With Boltzmann equation in r²SCAN, with Si's mass set to 73, we obtain for AlSiCN (space group Pmn21, no. 31) (temperature: 300, mass of: Si, mass: 73.0) a mean lattice thermal conductivity at 300 K by the Boltzmann equation in r2SCAN, with one element's mass changed of 192.71 W/(m K), a lattice thermal conductivity in its best direction at 300 K by the Boltzmann equation in r2SCAN, with one element's mass changed of 234.79 W/(m K), a lattice thermal conductivity in its worst direction at 300 K by the Boltzmann equation in r2SCAN, with one element's mass changed of 160.26 W/(m K), a ratio of the best direction's lattice thermal conductivity to the worst's at 300 K by the Boltzmann equation in r2SCAN, with one element's mass changed of 1.47, a mean lattice thermal conductivity with one isotope of each element at 300 K by the Boltzmann equation in r2SCAN, with one element's mass changed of 211.12 W/(m K) and a mean width of the phonons, as a share of their frequency, at 300 K by the Boltzmann equation in r2SCAN, with one element's mass changed of 0.20 %.
With r²SCAN+rVV10, we obtain for orthorhombic Ca2Ge(100) covered by cubic CdTe(100) a work of separation of 1.51 J/m², a shortest distance across of 2.68 Å and an interface dipole of 2.88 eV.
Calculations on HgMo2Te2Se2 (space group P-3m1, no. 164) with HSE06 hybrid DFT yield a computed band gap of 0.96 eV.
With r2SCAN meta-GGA, we obtain for MgMn2S4 (space group Imma) an electron mass (along a) of 0.49 m_e, an electron mass (along b) of 0.94 m_e and an electron mass (along c) of 1.9 m_e.
Calculations on RbVOBr4 (space group C2, no. 5) with r²SCAN+rVV10 yield an electron density of states mass of 6.7 m_e, an effective density of conduction states at 300 K of 4.3e+20 per cm³, a distance to the next conduction band of 1.28 eV, a hole mass of 3.6 m_e, a hole density of states mass of 8.4 m_e and an effective density of valence states at 300 K of 6.1e+20 per cm³.
Calculations on PtGe3SSe3 (space group Cm, no. 8) with r2SCAN meta-GGA (remark: doubtful: it relaxed to a cell whose proportions differ from the given one's by over 8%) yield an energy of formation of -0.18 eV per atom.
Calculations on Tm4Ni2InGe4 (space group C2/m, no. 12) with r2SCAN meta-GGA yield a bulk modulus of 101 GPa.
Calculations on Sc2MnFeSi2C (space group Cm) with r2SCAN meta-GGA yield a plasma frequency of 1.84 eV, a rms Fermi velocity of 2.18 ×10⁵ m/s, a resistivity times mean free path of 33.7 ×10⁻¹⁶ Ω m², a lowest plasma frequency of 1.24 eV, a highest plasma frequency of 2.47 eV and a resistivity times mean free path along best axis of 20.1 ×10⁻¹⁶ Ω m².
With r2SCAN meta-GGA, we obtain for La2Zn3Al (space group Fmmm) a plasma frequency of 2.70 eV, a rms Fermi velocity of 3.01 ×10⁵ m/s, a resistivity times mean free path of 22.5 ×10⁻¹⁶ Ω m², a lowest plasma frequency of 2.65 eV, a highest plasma frequency of 2.79 eV and a resistivity times mean free path along best axis of 20.5 ×10⁻¹⁶ Ω m².
Calculations on a self-trapped hole in CsNO2 (space group P3121) with r2SCAN meta-GGA yield a trapping energy of 1.28 eV, a level above valence band of 2.83 eV, a distortion energy of 1.55 eV and a hopping barrier of 0.40 eV.
As measured, LuPO4 (I41/amd) has a refractive index of 1.855 (at 589 nm, along c). With HSE06+BSE, we obtain for zircon-type lutetium phosphate (space group I41/amd, no. 141) (remark: doubtful) a binding energy of the lowest direct exciton of 2.099 eV, an energy of the lowest bright exciton of 5.964 eV and a refractive index at 589 nm with excitons of 1.865.
Calculations on electrons in Ba3Mg2Cu2Sb4 (space group P-3m1) with r²SCAN + spin-orbit coupling (remark: The undoped crystal's own electrons and holes change the coefficient by 10 μV/K or more up to 10¹⁸ per cm³ at 300 K, up to 10¹⁹ at 600 K and up to 10²⁰ at 900 K, and the second set's often at heavier doping and lower temperature too. Those values, of which some even have their sign reversed, hang on the gap, and on giving electrons and holes the same relaxation time. r2SCAN usually makes a gap too narrow. HSE06 gives these bands a gap of 0.56 eV) yield a highest power factor over relaxation time (300 K) of 16 ×10¹⁰ W/(m K² s), a highest power factor over relaxation time (600 K) of 42 ×10¹⁰ W/(m K² s) and a highest power factor over relaxation time (900 K) of 65 ×10¹⁰ W/(m K² s).
Calculations on CsCl-type ScPd with PBEsol+DMFT yield a largest lasting moment of a d shell in the paramagnet of 0.015 μB, a largest instantaneous moment of a d shell of 0.745 μB and a mass enhancement of the quasiparticles of 1.006.
With r²SCAN+D3(BJ), we obtain for SnPd2Te3Se3 (space group P3m1, no. 156) a density of states within about 0.2 eV of the Fermi level of 0.463 states/eV per atom.
Calculations on Ca2LaYMg4Si4 (space group C2/m, no. 12) with WC (remark: doubtful: it includes the strain energy of another functional's geometry) yield an energy of formation of -0.45 eV per atom.
With TPSSh, we obtain for Tl3NbSe4 (space group I-43m, no. 217) a volume of 31.3 Å³ per atom.